First-principles data

| Compound | Space group | Functional | Effective hole mass 10° away from the [101] direction [m₀] | Effective hole mass 12° away from the [110] direction [m₀] | Effective hole mass 10° away from the [011] direction [m₀] |
|---|---|---|---|---|---|
| Zr2ON2 | P1 | r2SCAN | 1.6 | 3.7 | 5.0 |